DFT results

formula, space group, case, method, maximum power factor per unit relaxation time (PF/τ) at 300 K [×10¹⁰ W/(m K² s)], maximum power factor per unit relaxation time (PF/τ) at 600 K [×10¹⁰ W/(m K² s)], maximum power factor per unit relaxation time (PF/τ) at 900 K [×10¹⁰ W/(m K² s)]
ordered Mg0.5Zn0.5Te, "P-4m2, No. 115", p-type carriers, HSE06 + SOC, 6.8, 19, 36
Ca2ScGaS5, Cmc21, electrons, r²SCAN + SOC, 4.8, 12, 17